Calculated properties

Compound & Symmetry & Theory & Result & experiment \\
\hline
AgAlO$_{8}$Se$_{2}$ & P$\bar{3}$ & r2SCAN & energy above hull 16 meV/atom; cohesive energy 4.00 eV/atom; density 4.65 g/cm³ & - \\
C$_{30}$H$_{24}$CoN$_{4}$O$_{8}$ & P$\bar{1}$ & r2SCAN+rVV10 & energy above hull 169 meV/atom; cohesive energy 5.27 eV/atom; density 1.65 g/cm³ & - \\
CdMg$_{2}$S$_{3}$ & Fdd2 & r2SCAN & energy above hull 21 meV/atom; cohesive energy 3.59 eV/atom; density 3.03 g/cm³ & - \\
Cl$_{6}$Fr$_{2}$InNa & Fm$\bar{3}$m & r2SCAN+rVV10 & energy above hull 0.0 meV/atom; density 4.52 g/cm³; formation energy with spin-orbit coupling -2.023 eV/atom & - \\
SrAuScTe3 & Cmcm & r2SCAN+rVV10 & energy above hull 54 meV/atom; cohesive energy 4.16 eV/atom; density 6.91 g/cm³; formation energy with spin-orbit coupling -1.235 eV/atom & - \\
MnO$_{4}$Pd & C2/m & r2SCAN+U+rVV10 & energy above hull 76 meV/atom; density 5.74 g/cm³ & - \\
K2CaCl4 & Pbam & r2SCAN+rVV10 & energy above hull 1 meV/atom; cohesive energy 3.86 eV/atom; density 2.14 g/cm³ & - \\
Cd$_{2}$PaSe$_{6}$Tl$_{3}$ & C2/m & r2SCAN+rVV10 & energy above hull 0.0 meV/atom; cohesive energy 3.61 eV/atom; density 7.80 g/cm³; formation energy with spin-orbit coupling -0.853 eV/atom & - \\
C$_{14}$H$_{11}$ClN$_{2}$O$_{4}$S & P2$_{1}$ & r2SCAN+rVV10 & energy above hull 264 meV/atom; cohesive energy 5.07 eV/atom; density 1.69 g/cm³ & - \\
AgCO$_{3}$Rb & Ibca & r2SCAN & energy above hull 0.0 meV/atom; cohesive energy 4.70 eV/atom; density 4.48 g/cm³ & - \\
MoO2(OH)2·H2O & Pc & r2SCAN+rVV10 & energy above hull 50 meV/atom; cohesive energy 4.39 eV/atom; density 3.03 g/cm³ & H2MoO4(H2O) (P21/c): density = 3.124 g/cm³ (288 K) \\
AsFeP & P2/m & r2SCAN & energy above hull 62 meV/atom; cohesive energy 3.88 eV/atom; density 6.49 g/cm³ & - \\
F$_{4}$KNp & Cmmm & r2SCAN & energy above hull 0.0 meV/atom; cohesive energy 5.24 eV/atom; density 5.81 g/cm³; formation energy with spin-orbit coupling -3.745 eV/atom & - \\
As$_{4}$Pt$_{3}$Zr$_{3}$ & I$\bar{4}$3d & r2SCAN & energy above hull 85 meV/atom; cohesive energy 5.55 eV/atom; density 10.37 g/cm³; formation energy with spin-orbit coupling -0.988 eV/atom & - \\
AgHg2NpO6 & P-1 & r2SCAN+rVV10 & energy above hull 59 meV/atom; cohesive energy 4.02 eV/atom; density 9.43 g/cm³; formation energy with spin-orbit coupling -1.384 eV/atom & - \\
F$_{4}$KRh & C2/c & r2SCAN & energy above hull 10 meV/atom; cohesive energy 3.90 eV/atom; density 4.26 g/cm³ & - \\